Simulation summary

Q: What does r²SCAN give for Si2BAs (space group I-42d, no. 122) (temperature: 300 K)?
A: The median mean free path of heat carriers is 420 nm, the median group velocity of heat-carrying phonons is 4.2 km s⁻¹ and the median lifetime of heat-carrying phonons is 82 ps.

Task: estimate the r²SCAN result for Na4Ga3Ge3O12Br sodalite (temperature: 300 K).
Answer: median mean free path of heat carriers 58 nm, median group velocity of heat-carrying phonons 2.4 km s⁻¹ and median lifetime of heat-carrying phonons 22 ps